Calculated properties

Au(HF2)F4 [C2, monoclinic] by r2SCAN+rVV10 => calculated lowest direct bandgap 2.05 eV, calculated E_gap with SO coupling 1.97 eV
CaHf(PO4)2 [P-3m1, trigonal] by HSE06 => calculated lowest direct bandgap 5.85 eV, calculated E_gap with SO coupling 5.76 eV, calculated direct band gap with SOC 5.82 eV
SrBi7Ti6O24 [P1, triclinic] by HSE06 => calculated lowest direct bandgap 1.17 eV, calculated E_gap with SO coupling 0.81 eV
Na2CdGe2S6 [Cc, monoclinic], at the r²SCAN equilibrium geometry by G₀W₀@r2SCAN, plus r2SCAN's shift by spin-orbit coupling => calculated lowest direct bandgap 4.07 eV
Sr2LaGaSe5 [Cmc21, orthorhombic] by r2SCAN+rVV10 => calculated lowest direct bandgap 1.45 eV
CaMnSnO4 [Imma, orthorhombic] by HSE06 => calculated lowest direct bandgap 1.96 eV, calculated E_gap with SO coupling 1.96 eV
Sr2CaO3 [P-3m1, trigonal] by GW (G₀W₀@r2SCAN) => calculated lowest direct bandgap 6.01 eV, Z(VBM) 0.77, Z_CBM 0.85, calculated E_gap with SO coupling 5.77 eV, calculated direct band gap with SOC 5.99 eV
Rb6CaCl8 [R-3] by HSE06 => calculated lowest direct bandgap 6.23 eV, calculated E_gap with SO coupling 6.17 eV
MoBr2Cl2 [C2/m, monoclinic] by HSE06 => calculated lowest direct bandgap 1.27 eV
K3AcSb2O6 [P-3m1, trigonal] by r²SCAN => calculated lowest direct bandgap 3.73 eV, calculated E_gap with SO coupling 3.43 eV
Ba2YGaO5 [P21/c, monoclinic] by HSE06 => calculated lowest direct bandgap 5.20 eV, calculated E_gap with SO coupling 5.19 eV
C7H5N5O3 [Pnma, orthorhombic] by HSE06 => calculated lowest direct bandgap 2.45 eV, calculated E_gap with SO coupling 2.45 eV
AsI3F6 [P-1, triclinic] by r2SCAN+rVV10 => calculated lowest direct bandgap 1.63 eV, calculated E_gap with SO coupling 1.51 eV
K3MnN3 [C2/m, monoclinic] by HSE06 => calculated lowest direct bandgap 2.38 eV, calculated E_gap with SO coupling 2.36 eV
ZnGaAlO4 [Imma] by GW (G₀W₀@r2SCAN) => calculated lowest direct bandgap 6.09 eV, Z(VBM) 0.80, Z_CBM 0.85, calculated E_gap with SO coupling 5.96 eV, calculated direct band gap with SOC 6.09 eV
AgSbCl6 [C2/m, monoclinic] by HSE06 => calculated lowest direct bandgap 2.18 eV, calculated E_gap with SO coupling 2.01 eV, calculated direct band gap with SOC 2.18 eV